Computed values

Compound; Space group; Theory; Volume of the unit cell [Å³]; Number of formula units Z
YLi₂Ga₂; I4/mmm; PET-OMat-S (machine-learned potential); 187.0; 2